Computed values

## MoSe6Te2W3 [P-6m2], at 600 K
r2SCAN+rVV10 results
phonon thermal conductivity in the a direction inside one 100 nm grain: 12 W/mK
lattice contribution to the thermal conductivity along b within one grain of size 100 nm: 12 W/mK
intragranular κ_lat along the c axis (grain size 100 nm): 0.40 W/mK

## F6SiV [R-3], at 300 K
r2SCAN+U results
phonon thermal conductivity in the a direction inside one 100 nm grain: 5.7 W/mK
lattice contribution to the thermal conductivity along b within one grain of size 100 nm: 5.7 W/mK
intragranular κ_lat along the c axis (grain size 100 nm): 7.2 W/mK